First-principles data

r2SCAN+U predicts that RhFeTeO6 (space group P4_2nm) has a net magnetic moment of 0.00 μB/formula unit.
r2SCAN+U predicts that CsCoInF6 (space group Imma) has a net magnetic moment of 0.00 μB/formula unit.
DFT (PBEsol) predicts that CaCu5-type Co5La (space group P6/mmm) has a net magnetic moment of 6.82 μB/formula unit.
DFT (PBEsol) gives Zr2Ge (space group I4/mcm) a net magnetic moment of 0.00 μB/formula unit.
DFT (r2SCAN) gives TiCo3P2 (space group C2/m) a net magnetic moment of 0.00 μB/formula unit.
PBE0 predicts that alpha-YPS has a net magnetic moment of 0.00 μB/formula unit.
r2SCANh predicts that PbCu16Cd7Si8Se24S8 (space group Cm) has a net magnetic moment of 0.00 μB/formula unit.
DFT (r2SCAN) predicts that Be2AgBTe4 (space group I-42m) has a net magnetic moment of 0.00 μB/formula unit.
DFT (r2SCAN) predicts that TlLaMo2O8 (space group I-4) has a net magnetic moment of 0.00 μB/formula unit.
DFT (r2SCAN) predicts that NaFeAsO4 (space group R-3) (remark: another spin order may be lower) has a net magnetic moment of 4.00 μB/formula unit.
DFT (PBEsol) gives IrMgLa2O6 (space group P2_1/c) a net magnetic moment of 0.98 μB/formula unit.
DFT (r2SCAN) gives Cu4Sm3Si4 (space group Immm) (remark: 4f moments left out) a net magnetic moment of 0.00 μB/formula unit.
optB86b-vdW gives In2MoNaF6 (space group Fm-3m) (remark: another spin order may be lower) a net magnetic moment of 3.0 μB/formula unit.
DFT (PBEsol) predicts that NiMn2PdPt2Fe2 (space group C2/m) (remark: another spin order may be lower) has a net magnetic moment of 13.68 μB/formula unit.
r2SCAN+U predicts that FeCuBaF6 (space group P-1) (remark: the magnetic order is undecided) has a net magnetic moment of 0.50 μB/formula unit.
DFT (r2SCAN) predicts that Cu4RbS3 (space group P4/mmm) has a net magnetic moment of 0.00 μB/formula unit.